DFT results

PET-OMAD-S (machine-learned potential) gives GeS in F-43m (remark: doubtful: it includes the strain energy of another functional's geometry) a ΔE relative to the B1 phase of 331.1 meV per atom.